Formula; Symmetry; Case; Method; Result
B2O6UYb; R-3; -; r²SCAN+U; "Vzz(B) 2.69 ×10²¹ V/m²; η of the EFG at B 0.03; unsigned quadrupole coupling constant (QCC) of B 2.64 MHz; maximum boron nuclear quadrupole resonance (NQR) frequency 1.32 MHz; Vzz(O) -5.52 ×10²¹ V/m²; η of the EFG at O 0.86"
Ca6Si2NF; Fm-3m; -; HSE06; "electronic part of the relative permittivity (εel) 11.6; refractive index 3.40; birefringence magnitude 0.000; normal-incidence reflectivity from ε∞ 0.298; electronic polarizability 40.2 Å³ per formula unit"
CdNbNi6; P4/mmm; -; r2SCAN; lowest zone-center optical phonon frequency (negative if imaginary) 116.3 cm-1
Ca2CuZn2P3; P63/mmc; -; r²SCAN+rVV10; magnetic moment per atom 0.00 Bohr magnetons per atom
tungsten diselenide (WSe2); R3m; carriers: electrons; PBEsol, with HSE06's band energies; "mobility of electrons along the most favourable axis, calculated with full matrix elements 1600 cm²/Vs; μn (basal plane) 1300 cm²/Vs; c-axis electron mobility (tetragonal, trigonal or hexagonal) 1600 cm²/Vs; n-type weighted mobility μn(md*/m0)^(3/2) 1200 cm²/Vs; electron transport relaxation time τe 320 fs; magnitude of the Seebeck coefficient at an electron concentration of 10¹⁸ cm⁻³ in that model 420 μV K⁻¹"
O21Sr9W4; R-3c; -; r2SCAN; heat of formation -2.92 eV atom⁻¹
Br7STa3; Cm; fluorine incorporated on the bromine sublattice, 4b site (0.18, 0.25, 0.27), under growth conditions most favorable to the defect; r²SCAN+rVV10 with HSE06 band edges; "E_f(q = +1, EF = E_VBM) 0.35 eV; E_f(q = 0, EF = E_VBM) 0.54 eV"
CsFe2Se3 (010) surface; Cmcm; outermost layer Cs, subsurface Se; r²SCAN+rVV10; m_loc of the uppermost Fe sites 3.21 μ_B
FeIr2 (015) surface; Immm; -; r2SCAN; WF 4.98 eV
grattarolaite (Fe3O7P); R3m; -; r²SCAN+U and HSE06; "max. thickness-shear k² 4.3 %; highest transverse thin-film piezoelectric coefficient e31,f 0.73 C/m2; energy harvesting figure of merit in the optimum orientation 5.1 GPa"
Ag2O7P2; C2/c; -; r²SCAN and HSE06; static εr 7.3
AlErPd; Pnma; -; r2SCAN; heat of formation -0.95 eV atom⁻¹